formula & symmetry & case & theory & remark & CBM effective mass [m0] \\
\hline
RbBeRhSe$_3$ & No. 63 & - & DFT-r2SCAN & - & 0.66 \\
Cs$_2$RbPaSe$_4$ & No. 10 & - & r²SCAN+rVV10 & - & 7.20 \\
ordered AlSb$_{0.875}$As$_{0.125}$ & No. 42 & - & MS0 & doubtful & 0.32 \\
Rb4HgP2 & R-3m & - & BEEF-vdW & - & 0.28 \\
LaBiO$_2$S & No. 107 & - & DFT-PBEsol & - & 0.31 \\
Au$_3$VTe$_4$ & No. 215 & - & rev-vdW-DF2 & doubtful & 1.41 \\
Ba$_2$In$_2$O$_5$ (barium indate) & No. 12 & - & SCAN+rVV10 & - & 0.32 \\
C$_{14}$H$_8$Fe$_2$N$_6$O$_4$S$_4$ & No. 2 & P = 8 GPa & rVV10 & doubtful & 4.43 \\
Sr$_3$TiPbO$_7$ & No. 107 & - & DFT-r2SCAN & - & 0.51 \\
Rb$_2$Pa$_2$NpSe$_6$ & No. 12 & - & r²SCAN+rVV10 & - & 1.40 \\
Zn2NCl & Pna21 & - & DFT-r2SCAN & - & 0.29 \\
CrCdO$_6$I & No. 163 & - & DFT-r2SCAN & - & 0.46 \\
NaScW$_2$O$_8$ & No. 82 & - & DFT-PBEsol & - & 2.21 \\
Ge2OF4 & Cc & - & r²SCAN+rVV10 & - & 1.90 \\
In$_3$Ga$_3$S$_2$Te$_4$ & No. 8 & - & r²SCAN+D3(BJ) & - & 0.33 \\
Rb3Sc2TiTe6 & C2/m & - & r²SCAN+rVV10 & - & 2.90 \\